V$_{5}$B$_{6}$ (Pmma) by r²SCAN => adhesion energy per unit area on MgO(001) from r2SCAN DFT 2.46 J/m², W$_{adh}$/(2γ_film) on MgO(001) calculated with r²SCAN 0.32